First-principles data

At the r²SCAN level, Ni2In2O7 (nickel indium oxide) [Imma] shows a net magnetic moment per formula unit of 0.00 μB.
According to r²SCAN, ZrV3O8 (zirconium vanadium oxide) [Cm] (remark: another spin order may be lower) has a magnetic moment per formula unit of 3.0 μB.
According to GGA-PBEsol, Y3MnAl3Si2 (yttrium manganese aluminum silicide) [P-62m] (remark: not the ground state) has a net magnetic moment per formula unit of 1.83 μB.
According to GGA-PBEsol, intermetallic Fe2Cu2InAl [P-6m2] (remark: another spin order may be lower) has a magnetic moment of 4.57 μB per formula unit.
According to r2SCAN+U, Cu2ZnNiO5 [Cmmm] has a total spin moment of 0.00 μB/formula unit.
At the r2SCAN+U+rVV10 level, CdFe2Br8 [C2/m] shows a net magnetic moment of 0.00 μB per formula unit.
At the SCAN level, intermetallic MnFe2Co [Cmmm] (remark: another spin order may be lower) shows a total spin moment per formula unit of 7.40 μB.
At the r2SCAN+U level, Fe2CrO4 (iron chromium oxide) [P-4m2] (remark: the magnetic order is undecided) shows a net magnetic moment of 1.00 μB/formula unit.